Computed values

Calculations on CaMnI$_4$ (C2/m) with r2SCAN+U+rVV10 shifted to the HSE06 gap yield a refractive index at 589 nm (perpendicular to the bc plane) of 2.10, a refractive index at 589 nm (along c) of 2.14 and a refractive index at 589 nm (along b) of 2.14.